Calculations on SiO0.545N0.97 glass with r2SCAN+rVV10 (remark: a learned potential made the glass) yield a cv (harmonic, 500 K) of 0.960 J g⁻¹ K⁻¹ and a cv (harmonic, 600 K) of 1.03 J g⁻¹ K⁻¹.

With r2SCAN+rVV10 shifted to the HSE06 gap, we obtain for CdKGeBr5 (C2/c, no. 15) a refractive index nb at 589 nm of 2.08, a refractive index (589 nm, nearly ⊥ bc plane) of 2.09 and an index of refraction at 589 nm for light polarized 3° from the c-axis of 2.26.

Calculations on IrCa3O6 (P2_1/c, no. 14) with r2SCAN yield a root mean square displacement (RMSD) of Ca along the crystallographic a axis at 298 K of 0.086 Å, a b-axis RMS displacement of Ca at 298 K of 0.079 Å, a r.m.s. amplitude of thermal vibration of Ca along the c-axis at T = 298 K of 0.090 Å, a root mean square displacement (RMSD) of Ir along the crystallographic a axis at 298 K of 0.057 Å, a b-axis RMS displacement of Ir at 298 K of 0.055 Å and a r.m.s. amplitude of thermal vibration of Ir along the c-axis at T = 298 K of 0.059 Å.

Calculations on B2 AlFe with vdW-DF2 yield a bulk modulus K of 160 GPa. In experiments on it, the bulk modulus is 150 GPa (B2).

With r2SCAN, we obtain for BaGe4O9 (P321, no. 150) (calculated at 600 K) a lattice thermal conductivity κL of 2.1 W/m·K, a κL (isotopically pure) of 2.1 W/m·K, a lattice thermal conductivity κL for 100 nm grains of 1.9 W/m·K, a phonon thermal diffusivity of 0.74 mm²/s, an isochoric volumetric heat capacity of 2.81 MJ/(m³ K) and an anharmonic phonon line width in % of frequency (heat-capacity-weighted average) of 3.0.

With HSE06, we obtain for Cu3NbTe2Se2 (Cmm2) a calculated minimum vertical gap between the valence and conduction bands of 2.12 eV, a calculated electronic band gap Eg with SOC included of 1.52 eV and a calculated lowest direct bandgap including spin-orbit interaction of 2.11 eV.

Calculations on HfZrO4 (P-4m2) (at 300 K) with r2SCAN yield a heat-carrier mean free path (median) of 1.5 nm, a median vg of heat-carrying phonons of 3.7 km/s and a median τ of heat-carrying phonons of 0.35 ps.

With r2SCAN, we obtain for an AlGaO2(10-11) slab (R-3m, no. 166) (half a layer of Ga termination above O) a work function Φ of 4.74 eV.

With r2SCAN, we obtain for Ir6TiMg5 (Immm, no. 71) a number of electrons in occupied 3d states per Ti atom of 2.8, a Ti 3d-band center vs. EF (occupied states) of -2.72 eV, a number of electrons in occupied 5d states per Ir atom of 8.4 and an Ir 5d-band center vs. EF (occupied states) of -2.27 eV.

With r2SCAN, we obtain for SnZrCa2O6 (R3, no. 146) (calculated at 600 K) an intragranular κ_lat along the a axis (grain size 100 nm) of 3.2 W/m·K, a lattice thermal conductivity along the b axis within a single 100 nm grain of 3.2 W/m·K and an intragrain lattice thermal conductivity along c for a grain size of 100 nm of 2.9 W/m·K.

Calculations on Nb3CTe3 (P2_1/m, no. 11) with r2SCAN yield a number of electrons in occupied 5p states per Te atom of 4.2 and a Te 5p-band center vs. EF (occupied states) of -3.31 eV.

With r2SCAN, we obtain for HfZrTiPd4As4 (Pm) (remark: metallic, and in good metals electrons carry most of the heat) a K/G of 2.53, a longitudinal acoustic velocity of 4.84 km/s, a transverse elastic wave velocity vt of 2.46 km/s, a mean acoustic wave velocity of 2.76 km/s, a θD of 315 K and a lower limit of lattice thermal conductivity of 0.80 W/m·K.

With r2SCAN, we obtain for Ni2CaSrH6 (Fm-3m, no. 225) a heat of formation of -0.48 eV/atom.

Calculations on AuIr7N16 (P1) with r2SCAN yield a bulk modulus K of 331 GPa.

Calculations on holes in TaIrSr2O6 (C2/m, no. 12) with r2SCAN with spin–orbit coupling yield a Seebeck coefficient (1e+18 cm⁻³ doping, 300 K) of 737 uV/K, a Seebeck coefficient (1e+19 cm⁻³ doping, 300 K) of 539 uV/K, a Seebeck coefficient (1e+20 cm⁻³ doping, 300 K) of 343 uV/K and a Seebeck coefficient (1e+21 cm⁻³ doping, 300 K) of 159 uV/K.

Calculations on Mn2SrBa2O8 (R-3m, no. 166) ((0001) biaxial strain, ε = -1.5%) with PBEsol yield a maximum local spin moment of 1.435 Bohr magnetons, an E(ε) − E(0) of 2.746 meV atom⁻¹ and a mean in-plane stress σ∥ (positive = tensile) of -2.040 GPa.

With r2SCAN+rVV10, we obtain for Cmcm YSi(111) on P63/mmc BN(0001), fit 2 (remark: this method failed a lab check: work of separation) a separation work of 0.349 J/m2.

With r2SCAN, we obtain for TlZr2C MAX phase a heat of formation of -0.75 eV/atom.

With r2SCAN+U, we obtain for FeCaSi2O6 hedenbergite a mh* along c of 5.4 m_0.

Calculations on a WZ AlAs(10-10) slab with r2SCAN+rVV10 yield a valence band maximum below the vacuum level of 5.60 eV. In experiments on AlAs (F-43m), the surface ionisation energy is 6 eV.

With r2SCAN, we obtain for Co6MgAs3P (P-6m2, no. 187) a volume per atom of 12.3 A^3/atom.

Calculations on Heusler SnNi2Li with PBEsol with spin–orbit coupling yield a phonon energy at which the cumulative resistivity at 77 K reaches 50% of its total of 7.1 meV.

Calculations on H in an interstitial position in beta-AgI with the study of a defect (r2SCAN, against HSE06's band edges) yield a defect formation energy (DFE) with EF at the center of the band gap, under defect-favoring growth conditions of 1.99 eV.

Calculations on substitutional Ti on the Ni site at the NiSi(100)/Si(111) interface (0.65·10¹⁴ at./cm²) with r2SCAN (remark: another sort of site lies lower; the contact is strongly strained; an idealized interface; this method failed its lab check) yield an E(solute at interface) − E(solute in bulk NiSi) of -0.56 eV.

With r2SCAN, we obtain for ZnCu4Zr (F-43m, no. 216) a ħω_p of 1.7 eV, a vF,rms of 0.30 ×10⁶ m/s, a D(EF) including both spins of 0.17 per eV per atom, an electron-phonon interaction constant λel-ph of 0.12, a transport electron-phonon coupling constant of 0.12 and a phonon energy at which the cumulative transport electron-phonon coupling reaches half its total of 16 meV.

With r2SCAN+rVV10, we obtain for C14H14IN3O2 (P-1, no. 2) a number of electrons in occupied 2p states per N atom of 3.0, an occupied N 2p band center relative to the valence band maximum of -4.85 eV, a number of electrons in occupied 5p states per I atom of 4.8 and an occupied I 5p band center relative to the valence band maximum of -2.25 eV.

With r2SCAN with spin–orbit coupling, we obtain for L21 GaVCo2 an orbital moment of Co for a-axis magnetisation of 0.023 Bohr magnetons and an orbital moment of V for a-axis magnetisation of -0.011 Bohr magnetons.

Calculations on Sc4GeTe3 (Cmmm) with r2SCAN, intrinsic part, bands filled at 300 K yield a SHC for spin along the spin-current direction (r2SCAN) of 13 ħ/e S/cm and a spin-Hall conductivity (SHC) at the r²SCAN level of -18 ħ/e S/cm.

With r2SCAN, we obtain for Ir2Ca3Si3 (Cmcm, no. 63) a dNN(Ir–Si) of 2.39 Å, a dNN(Ca–Si) of 3.00 Å and a dNN(Ca–Ir) of 3.07 Å.

With r2SCAN+U, we obtain for Sr3Mn2O7 (I4/mmm) (at 300 K) an intragranular κ_lat along the a axis (grain size 100 nm) of 7.2 W/m·K, a lattice thermal conductivity along the b axis within a single 100 nm grain of 7.2 W/m·K and an intragrain lattice thermal conductivity along c for a grain size of 100 nm of 2.8 W/m·K.

With r2SCAN, we obtain for La2RhPd3In2 (P3m1) a real permittivity ε′ at 633 nm of -3.3 and an imaginary relative permittivity (2nk) at 633 nm of 11.

Calculations on R-3m Bi2Te2S(0001) on Pnma GeSe(001) with r2SCAN+rVV10 yield a separation work of 0.239 J/m2 and a shortest distance across the interface of 3.24 Å.